Calculated properties

With r2SCAN, we obtain for AuCa2SrN [P4/mmm, No. 123] a bulk modulus of 54 GPa. With r2SCAN, we obtain for Ti$_6$MnGe$_2$ [P$\bar{6}$2m] a magnetic moment of 0.3 μB per atom. Calculations on Ca2Sb2S5 [P21/c] with r2SCAN+rVV10 (remark: without LO-TO splitting) yield a highest zone-center phonon of 351 cm⁻¹. Calculations on BP(100) on top of Rb$_2$HgO$_2$(001) with r2SCAN+rVV10 yield a shortest distance across of 3.40 Å. Calculations on CaFe$_2$F$_{10}$ [Pc] with r2SCAN+U yield an electron effective mass of 28.00 electron masses. With r2SCAN, we obtain for Ce3CdAlS7 [P63] a nearest neighbours (Al–S) of 2.24 Å, a nearest neighbours (Cd–S) of 2.65 Å and a nearest neighbours (Ce–S) of 2.84 Å. Calculations on SiNH6F [R3m] with HSE06+BSE yield a binding energy of the lowest direct exciton of 1.250 eV, an energy of the lowest bright exciton of 5.628 eV and a refractive index at 589 nm with excitons of 1.636. With Eliashberg theory (on r2SCAN's linear response, with PBEsol's spin-orbit correction), we obtain for Sc5SbSe5 [C2/m] a Sommerfeld coefficient γ in r2SCAN, with any correction for spin-orbit coupling of 12.63 mJ/(mol K²), a superconducting temperature by anisotropic Eliashberg theory in r2SCAN, with any correction for spin-orbit coupling of 0.0 K, an electron-phonon coupling λ of 0.29, a superconducting temperature by isotropic Eliashberg theory of 0.0 K, a product of λ and the phonons' mean square energy in r2SCAN, with any correction for spin-orbit coupling of 132 meV² and a logarithmic mean energy of the phonons that couple in r2SCAN, with any correction for spin-orbit coupling of 19.1 meV. With r2SCAN, we obtain for Na$_2$MgTeS$_4$ [Imma] an electron effective mass of 0.31 electron masses. With r2SCAN with HSE06 band edges, we obtain for the point defect V$_\text{Ba}$ in CaFe2O4-type BaLa$_2$O$_4$ (Δμ at the growth limit of lowest defect ΔH$_f$) a formation energy with Fermi level at valence band top (charge +1) of 2.53 eV, a formation energy with Fermi level at valence band top (charge 0) of 2.95 eV and a formation energy with Fermi level at valence band top (charge -2) of 4.63 eV. With HISS, we obtain for Pd3Cu7 [C2/m] a volume of 13 Å³ per atom. With r2SCAN+rVV10, we obtain for Y$_2$CuInSe$_4$ [Cmcm] a nearest neighbours (Cu–Se) of 2.44 Å, a nearest neighbours (Y–Se) of 2.82 Å and a nearest neighbours (In–Se) of 3.14 Å. Calculations on SrBiO$_2$Cl [Cmcm] with r2SCAN yield a highest polar longitudinal frequency of 597 cm-1. Experiment gives CuO (C2/c) a density of 6.4 g/cm³ (293 to 298 K). Calculations on CuO [P3$_2$21] with rev-vdW-DF2 yield a density of 6.952 g/cm³, a mean distance to the nearest neighbour of 1.974 Å, a lattice constant a of 2.993 Å, a lattice constant c of 7.348 Å and a mean distance from the Cu site to its 2 nearest neighbours of 1.974 Å. With r2SCAN + SOC, we obtain for Mg$_7$(HPO$_4$)$_4$(PO$_4$)$_2$ [P$\bar{1}$] a valence spin splitting of 0.00 meV, a valence spin splitting coefficient α of 0.00 eV Å, a conduction spin splitting of 0.00 meV and a conduction spin splitting coefficient α of 0.00 eV Å. Calculations on C8H18N2Te4 [C2/m] (at 1 GPa) with HSE06+D3(BJ) yield a computed band gap of 1.0 eV. With r2SCAN with HSE06 band edges, we obtain for Li on Sr's site in Sr2BiScO6 [P21/c] (in the growth that favours it most) (remark: further charges may be stable) a formation energy with Fermi level in mid gap of 1.82 eV. Calculations on Y5Cu [P4/mmm] with r2SCAN yield a largest spin moment within a sphere of 0.29 μB. Calculations on AcCuAsH [P3m1] with r2SCAN yield an electrons per atom (filled shells, Ac 6d) of 2.1, an electrons per atom (filled shells, Ac 5f) of 0.5, a band centre from the valence band top (filled shells, Ac 5f) of -3.09 eV, an electrons per atom (filled shells, Cu 3d) of 9.7, a band centre from the valence band top (filled shells, Cu 3d) of -2.83 eV and an electrons per atom (filled shells, As 4s) of 1.5. Calculations on RhSi$_2$ [Cmce] with r2SCAN yield a field gradient Vzz (Rh) of -2.14 ×10²¹ V/m² and a field gradient's asymmetry (Rh) of 0.26. With r2SCAN+rVV10, we obtain for Cs2BiHgBr6 [Fm-3m] a shear modulus of 7 GPa and a Young's modulus of 20 GPa. Calculations on wurtzite-derived Mg$_2$SbN$_3$ [Cmc2$_1$] with rev-vdW-DF2 yield a formation energy of -0.5 eV per atom. With PET-OMat-S (machine-learned potential), we obtain for Ca$_2$N$_2$H [C2/c] a lowest optical phonon at the zone centre (negative if imaginary) of 146.6 cm⁻¹. Calculations on Ac$_2$ScInS$_6$ [P2$_1$/c] with r2SCAN yield a nearest neighbours (Sc–S) of 2.54 Å, a nearest neighbours (In–S) of 2.58 Å and a nearest neighbours (Ac–S) of 2.98 Å.